With r²SCAN, we obtain for tetragonal PtNi2Ga3 in P4/mmm a lowest zone-centre optic mode frequency (negative when imaginary) of 44.00 cm-1.

Calculations on tetragonal Ag2ZnI4 in I-4 with HISS+SOC yield a lowest zone-centre optic mode frequency (negative when imaginary) of 30.57 cm-1.

Calculations on tetragonal YPdHgGe2 in I-4m2 (cell parameters taken from YPdZnGe2) with HSE yield a lowest zone-centre optic mode frequency (negative when imaginary) of 71.22 cm-1.

Calculations on HfIn2Al in I-4m2 with AM05 yield a lowest zone-centre optic mode frequency (negative when imaginary) of 75.87 cm-1.

With GGA-PBEsol, we obtain for Mg2CdHg4Se7 in R3m a lowest zone-centre optic mode frequency (negative when imaginary) of 14.73 cm-1.

Calculations on Zr4Si2CN in P-3m1 (-2.25% biaxial strain in the (0001) plane) with MACE-MPA-0 (machine-learned potential) yield a lowest zone-centre optic mode frequency (negative when imaginary) of 81.68 cm-1.

Calculations on Mg2ZnS3 in P-3m1 with GGA-PBEsol yield a lowest zone-centre optic mode frequency (negative when imaginary) of 99.21 cm-1, a Tr(κ_L)/3 at 300 K of 2.334 W/mK, a lattice thermal conductivity perpendicular to the c axis at 300 K of 2.449 W/mK, a κ_L,c(300 K) of 2.106 W/mK and an isotropic average of the lattice thermal conductivity tensor at 300 K in the absence of isotopic disorder of 2.349 W/mK.

With DFT-LDA, we obtain for hexagonal La2O2S in P-3m1 ((0001)-plane biaxial strain: +4.5%, cell clamped out of plane) a lowest zone-centre optic mode frequency (negative when imaginary) of 96.42 cm-1.

With SevenNet-l3i5 (machine-learned potential), we obtain for trigonal RhPt2Ge2 in P-3m1 a lowest zone-centre optic mode frequency (negative when imaginary) of 38.42 cm-1.

With DFT-LDA, we obtain for NbPd in P4/nmm a lowest zone-centre optic mode frequency (negative when imaginary) of 137.3 cm-1.

With HISS, we obtain for CrB-type NiB (under uniaxial strain of -3% in the [010] direction) a lowest zone-centre optic mode frequency (negative when imaginary) of 216.1 cm-1.

Calculations on cubic Ti2CrFe in Fm-3m with r²SCAN (remark: doubtful) yield a lowest zone-centre optic mode frequency (negative when imaginary) of 218.1 cm-1.